crystal	symmetry	theory	remark	result
Ga1 Mg1 Sm1	#189	HSE06	-	Seebeck coefficient at zero doping and T = 300 K -18 μV/K; Seebeck coefficient at zero doping and T = 600 K -29 μV/K; Seebeck coefficient at zero doping and T = 900 K -30 μV/K
I2 Zr1	#31	r²SCAN + spin-orbit coupling	The undoped crystal's own electrons and holes change the coefficient by 10 μV/K or more up to 10¹⁸ per cm³ at 300 K, up to 10²⁰ at 600 K and up to 10²⁰ at 900 K, and the second set's often at heavier doping and lower temperature too. Those values, of which some even have their sign reversed, hang on the gap, and on giving electrons and holes the same relaxation time. r2SCAN usually makes a gap too narrow. HSE06 gives these bands a gap of 0.65 eV	Seebeck coefficient along a at zero doping and T = 300 K -365 μV/K; Seebeck coefficient along a at zero doping and T = 600 K -260 μV/K; Seebeck coefficient along a at zero doping and T = 900 K -194 μV/K; intrinsic Seebeck coefficient along the b axis at 300 K 237 μV/K; intrinsic Seebeck coefficient along the b axis at 600 K 171 μV/K; intrinsic Seebeck coefficient along the b axis at 900 K 136 μV/K
ScPtP	Pnma	HSE06 + spin-orbit coupling	-	Seebeck coefficient at zero doping and T = 300 K -7 μV/K; Seebeck coefficient at zero doping and T = 600 K -16 μV/K; Seebeck coefficient at zero doping and T = 900 K -22 μV/K
Ba1 Sb3	#12	r²SCAN + spin-orbit coupling	The undoped crystal's own electrons and holes change the coefficient by 10 μV/K or more up to 10²⁰ per cm³ at 300 K, up to 10²⁰ at 600 K and up to 10²¹ at 900 K, and the second set's often at heavier doping and lower temperature too. Those values, of which some even have their sign reversed, hang on the overlap, and on giving electrons and holes the same relaxation time. r2SCAN can close a real gap. HSE06 gives these bands no gap	thermopower S at 300 K (undoped, direction of third-highest electrical conductivity) -8 μV/K; thermopower S at 600 K (undoped, direction of third-highest electrical conductivity) -32 μV/K; thermopower S at 900 K (undoped, direction of third-highest electrical conductivity) -52 μV/K
CaBi2Se4	R-3m	HSE06 + spin-orbit coupling	-	Seebeck coefficient along a at zero doping and T = 300 K -417 μV/K; Seebeck coefficient along a at zero doping and T = 600 K -243 μV/K; Seebeck coefficient along a at zero doping and T = 900 K -181 μV/K; intrinsic Seebeck coefficient along the c axis at 300 K -148 μV/K; intrinsic Seebeck coefficient along the c axis at 600 K -158 μV/K
CoSb2-type IrN2	-	r²SCAN + spin-orbit coupling	The undoped crystal's own electrons and holes change the coefficient by 10 μV/K or more up to 10¹⁹ per cm³ at 600 K and up to 10²⁰ at 900 K, and the second set's often at heavier doping and lower temperature too. Those values hang on the gap, and on giving electrons and holes the same relaxation time. r2SCAN usually makes a gap too narrow. HSE06 gives these bands a gap of 1.10 eV	thermopower S at 300 K (undoped, direction of third-highest electrical conductivity) -66 μV/K; thermopower S at 600 K (undoped, direction of third-highest electrical conductivity) -53 μV/K; thermopower S at 900 K (undoped, direction of third-highest electrical conductivity) -60 μV/K
cuprite-type Ag2O	-	r²SCAN + spin-orbit coupling	The undoped crystal's own electrons and holes change the coefficient by 10 μV/K or more up to 10¹⁹ per cm³ at 300 K, up to 10²⁰ at 600 K and up to 10²⁰ at 900 K, and the second set's often at heavier doping and lower temperature too. Those values, of which some even have their sign reversed, hang on the gap, and on giving electrons and holes the same relaxation time. r2SCAN usually makes a gap too narrow. HSE06 gives these bands a gap of 0.99 eV	Seebeck coefficient at zero doping and T = 300 K -65 μV/K; Seebeck coefficient at zero doping and T = 600 K -72 μV/K; Seebeck coefficient at zero doping and T = 900 K -63 μV/K
hexagonal GaTe	P63/mmc	HSE06 + spin-orbit coupling	-	Seebeck coefficient along a at zero doping and T = 600 K -407 μV/K; Seebeck coefficient along a at zero doping and T = 900 K -315 μV/K; intrinsic Seebeck coefficient along the c axis at 600 K 284 μV/K
Ag1 La1 S1 Se2 Sr1	#63	r²SCAN + spin-orbit coupling	-	Seebeck coefficient along a at zero doping and T = 900 K -428 μV/K; intrinsic Seebeck coefficient along the b axis at 900 K -91 μV/K; intrinsic Seebeck coefficient along the c axis at 900 K -507 μV/K
Cu1 Ge1 Se7 Y3	#173	HSE06 + spin-orbit coupling	-	Seebeck coefficient along a at zero doping and T = 900 K 4 μV/K; intrinsic Seebeck coefficient along the c axis at 900 K -999 μV/K
BiInTe	Pnma	r²SCAN + spin-orbit coupling	The undoped crystal's own electrons and holes change the coefficient by 10 μV/K or more up to 10¹⁹ per cm³ at 600 K and up to 10²⁰ at 900 K, and the second set's often at heavier doping and lower temperature too. Those values, of which some even have their sign reversed, hang on the gap, and on giving electrons and holes the same relaxation time. r2SCAN usually makes a gap too narrow. HSE06 gives these bands a gap of 0.37 eV	Seebeck coefficient along a at zero doping and T = 300 K -255 μV/K; Seebeck coefficient along a at zero doping and T = 600 K -200 μV/K; Seebeck coefficient along a at zero doping and T = 900 K -191 μV/K; intrinsic Seebeck coefficient along the b axis at 300 K -97 μV/K; intrinsic Seebeck coefficient along the b axis at 600 K 2 μV/K
Ga2 Ir1	#63	HSE06 + spin-orbit coupling	-	intrinsic Seebeck coefficient along the c axis at 300 K 3 μV/K; intrinsic Seebeck coefficient along the c axis at 600 K 7 μV/K; intrinsic Seebeck coefficient along the c axis at 900 K 9 μV/K
O4 P1 Rh1	#74	r²SCAN + spin-orbit coupling	The undoped crystal's own electrons and holes change the coefficient by 10 μV/K or more up to 10¹⁸ per cm³ at 900 K, and the second set's often at heavier doping and lower temperature too. Those values hang on the gap, and on giving electrons and holes the same relaxation time. r2SCAN usually makes a gap too narrow. HSE06 gives these bands a gap of 3.14 eV	Seebeck coefficient at zero doping and T = 900 K -675 μV/K
ordered W0.5Mo0.5Se2	#187	r²SCAN + spin-orbit coupling	The undoped crystal's own electrons and holes change the coefficient by 10 μV/K or more up to 10¹⁸ per cm³ at 900 K, and the second set's often at heavier doping and lower temperature too. Those values hang on the gap, and on giving electrons and holes the same relaxation time. r2SCAN usually makes a gap too narrow. HSE06 gives these bands a gap of 1.30 eV	Seebeck coefficient at zero doping and T = 600 K -162 μV/K; Seebeck coefficient at zero doping and T = 900 K -88 μV/K
In1 P1 S1 Zn1	#160	HSE06 + spin-orbit coupling	-	Seebeck coefficient along a at zero doping and T = 900 K -320 μV/K; intrinsic Seebeck coefficient along the c axis at 900 K -924 μV/K
Li2PtH2	Immm	HSE06 + spin-orbit coupling	-	Seebeck coefficient along a at zero doping and T = 300 K 15 μV/K; Seebeck coefficient along a at zero doping and T = 600 K 30 μV/K; Seebeck coefficient along a at zero doping and T = 900 K 41 μV/K; intrinsic Seebeck coefficient along the b axis at 300 K -5 μV/K; intrinsic Seebeck coefficient along the b axis at 600 K -9 μV/K; intrinsic Seebeck coefficient along the b axis at 900 K -14 μV/K
As6 Ca5 Ga2	#55	r²SCAN + spin-orbit coupling	The undoped crystal's own electrons and holes change the coefficient by 10 μV/K or more up to 10¹⁹ per cm³ at 600 K and up to 10²⁰ at 900 K, and the second set's often at heavier doping and lower temperature too. Those values, of which some even have their sign reversed, hang on the gap, and on giving electrons and holes the same relaxation time. r2SCAN usually makes a gap too narrow. HSE06 gives these bands a gap of 0.69 eV	Seebeck coefficient at zero doping and T = 600 K -72 μV/K; Seebeck coefficient at zero doping and T = 900 K -46 μV/K
Cu1 In1 Mg1 Te3	#8	r²SCAN + spin-orbit coupling	The undoped crystal's own electrons and holes change the coefficient by 10 μV/K or more up to 10¹⁸ per cm³ at 900 K, and the second set's often at heavier doping and lower temperature too. Those values hang on the gap, and on giving electrons and holes the same relaxation time. r2SCAN usually makes a gap too narrow. HSE06 gives these bands a gap of 1.24 eV	Seebeck coefficient at zero doping and T = 600 K -387 μV/K; Seebeck coefficient at zero doping and T = 900 K -258 μV/K
Al2SiS	I-42d	r²SCAN + spin-orbit coupling	-	Seebeck coefficient at zero doping and T = 900 K -406 μV/K
Ag1 La1 Sn1 Te3	#11	HSE06 + spin-orbit coupling	-	intrinsic S(600 K) along the σ_max axis 380 μV/K; intrinsic S(900 K) along the σ_max axis 176 μV/K; Seebeck coefficient S of the undoped material at 600 K along the axis of second-highest conductivity 520 μV/K; Seebeck coefficient S of the undoped material at 900 K along the axis of second-highest conductivity 366 μV/K; thermopower S at 600 K (undoped, direction of third-highest electrical conductivity) -252 μV/K
Au2SnF8	P-1	r²SCAN + spin-orbit coupling	The undoped crystal's own electrons and holes change the coefficient by 10 μV/K or more up to 10¹⁸ per cm³ at 900 K, and the second set's often at heavier doping and lower temperature too. Those values hang on the gap, and on giving electrons and holes the same relaxation time. r2SCAN usually makes a gap too narrow. HSE06 gives these bands a gap of 3.03 eV; The holes are so heavy that they may hop rather than move in bands, which the calculation assumes	intrinsic S(900 K) along the σ_max axis -990 μV/K; Seebeck coefficient S of the undoped material at 900 K along the axis of second-highest conductivity -305 μV/K; thermopower S at 900 K (undoped, direction of third-highest electrical conductivity) -66 μV/K
HgCdS2	Pmn21	HSE06 + spin-orbit coupling	-	Seebeck coefficient along a at zero doping and T = 900 K -496 μV/K; intrinsic Seebeck coefficient along the b axis at 900 K -550 μV/K; intrinsic Seebeck coefficient along the c axis at 900 K -541 μV/K
Ag1 Ge1 In1 Te4	#82	HSE06 + spin-orbit coupling	-	Seebeck coefficient along a at zero doping and T = 600 K 161 μV/K; Seebeck coefficient along a at zero doping and T = 900 K 130 μV/K; intrinsic Seebeck coefficient along the c axis at 600 K -29 μV/K; intrinsic Seebeck coefficient along the c axis at 900 K 56 μV/K
Se1 Te2	#186	HSE06 + spin-orbit coupling	-	Seebeck coefficient along a at zero doping and T = 300 K -228 μV/K; Seebeck coefficient along a at zero doping and T = 600 K -133 μV/K; Seebeck coefficient along a at zero doping and T = 900 K -102 μV/K; intrinsic Seebeck coefficient along the c axis at 300 K 209 μV/K; intrinsic Seebeck coefficient along the c axis at 600 K 153 μV/K; intrinsic Seebeck coefficient along the c axis at 900 K 123 μV/K